Within r2SCAN (on a learned potential's structures, which DFT didn't relax again where its forces were small, with any size correction from that potential's own relaxations), CaMg2P2 in P-3m1, No. 164 (ion: Mg, by: vacancy, directions: 1) is found to have a Mg vacancy migration barrier along the lowest-energy path of 0.62 eV.